DFT results

FeAu$_3$O$_6$ (C2/m) by r²SCAN+U -> r.m.s. amplitude of vibration of iron parallel to the a axis at 298 K 0.072 Å, square root of the b-axis mean-square displacement of Fe at 298 K 0.066 Å, rms thermal displacement of Fe atoms parallel to c at 298 K 0.081 Å, r.m.s. amplitude of vibration of gold parallel to the a axis at 298 K 0.068 Å, square root of the b-axis mean-square displacement of Au at 298 K 0.060 Å, rms thermal displacement of Au atoms parallel to c at 298 K 0.072 Å